Simulation summary

r²SCAN gives ordered PdGa₀.₅Al₀.₅ [P2₁, no. 4] an EFG tensor eigenvalue V_zz for Ga of -5.31 ×10²¹ V/m², an electric field gradient asymmetry η at the gallium nucleus of 0.20, a magnitude of C_Q(Ga) of 22.0 MHz, a highest Ga NQR frequency of 11.1 MHz, an EFG tensor eigenvalue V_zz for Al of -1.90 ×10²¹ V/m² and an electric field gradient asymmetry η at the aluminum nucleus of 0.15.
r²SCAN predicts that Ag₂Al₃Y₂ [Cmcm, no. 63] has an EFG tensor eigenvalue V_zz for Ag of -6.29 ×10²¹ V/m² and an electric field gradient asymmetry η at the silver nucleus of 0.12.
r2SCAN+rVV10 predicts that BaCa₂I₈Sn [P2/m, no. 10] has an EFG tensor eigenvalue V_zz for Ba of -1.40 ×10²¹ V/m², an electric field gradient asymmetry η at the barium nucleus of 0.54, a magnitude of C_Q(Ba) of 7.96 MHz, a highest Ba NQR frequency of 4.17 MHz, an EFG tensor eigenvalue V_zz for Ca of -0.46 ×10²¹ V/m² and an electric field gradient asymmetry η at the calcium nucleus of 0.70.
r²SCAN gives AgCd₂F₉K₃ [P3̄m1, no. 164] an EFG tensor eigenvalue V_zz for Ag of 0.31 ×10²¹ V/m², an electric field gradient asymmetry η at the silver nucleus of 0.00, an EFG tensor eigenvalue V_zz for Cd of -0.78 ×10²¹ V/m² and an electric field gradient asymmetry η at the cadmium nucleus of 0.00.
r²SCAN predicts that Au₂HfPd₃ [Cmmm, no. 65] has an EFG tensor eigenvalue V_zz for Hf of 5.73 ×10²¹ V/m², a magnitude of C_Q(Hf) of 467 MHz and a highest Hf NQR frequency of 99.9 MHz.
r²SCAN gives Zr2BiSb2 [P4/mbm] an EFG tensor eigenvalue V_zz for Zr of 4.89 ×10²¹ V/m², an electric field gradient asymmetry η at the zirconium nucleus of 0.82, a magnitude of C_Q(Zr) of 20.8 MHz, a highest Zr NQR frequency of 5.67 MHz, an EFG tensor eigenvalue V_zz for Bi of 77.3 ×10²¹ V/m² and an electric field gradient asymmetry η at the bismuth nucleus of 0.00.
r2SCAN+rVV10 gives BaIPSr [R3m, no. 160] an EFG tensor eigenvalue V_zz for Ba of 2.43 ×10²¹ V/m², an electric field gradient asymmetry η at the barium nucleus of 0.00, a magnitude of C_Q(Ba) of 13.9 MHz, a highest Ba NQR frequency of 6.94 MHz, an EFG tensor eigenvalue V_zz for Sr of 3.54 ×10²¹ V/m² and an electric field gradient asymmetry η at the strontium nucleus of 0.00.
r2SCAN+rVV10 gives Ac₂Se₄Sr [I4̄2d, no. 122] an EFG tensor eigenvalue V_zz for Sr of 2.54 ×10²¹ V/m², an electric field gradient asymmetry η at the strontium nucleus of 0.00, a magnitude of C_Q(Sr) of 18.7 MHz, a highest Sr NQR frequency of 3.12 MHz, an EFG tensor eigenvalue V_zz for Ac of 11.2 ×10²¹ V/m² and an electric field gradient asymmetry η at the actinium nucleus of 0.31.
r2SCAN+rVV10 gives AsLa₆P₂Se₃ [C2/m, no. 12] an EFG tensor eigenvalue V_zz for As of 1.15 ×10²¹ V/m², an electric field gradient asymmetry η at the arsenic nucleus of 0.13, a magnitude of C_Q(As) of 8.68 MHz, a highest As NQR frequency of 4.35 MHz, an EFG tensor eigenvalue V_zz for P of 0.45 ×10²¹ V/m² and an electric field gradient asymmetry η at the phosphorus nucleus of 0.10.
r2SCAN+rVV10 predicts that C17H12O3S [P21] has an EFG tensor eigenvalue V_zz for S of -23.4 ×10²¹ V/m², an electric field gradient asymmetry η at the sulfur nucleus of 0.76, a magnitude of C_Q(S) of 39.3 MHz and a highest S NQR frequency of 21.4 MHz.
r²SCAN predicts that MgY₂ [Pnma, no. 62] has an EFG tensor eigenvalue V_zz for Mg of 0.62 ×10²¹ V/m², an electric field gradient asymmetry η at the magnesium nucleus of 0.47, a magnitude of C_Q(Mg) of 2.97 MHz and a highest Mg NQR frequency of 0.856 MHz.
r²SCAN predicts that C₃Sc₂Sn₃Ti₄ [C2/c, no. 15] has an EFG tensor eigenvalue V_zz for Sc of 1.33 ×10²¹ V/m², an electric field gradient asymmetry η at the scandium nucleus of 0.47, a magnitude of C_Q(Sc) of 7.10 MHz and a highest Sc NQR frequency of 1.49 MHz.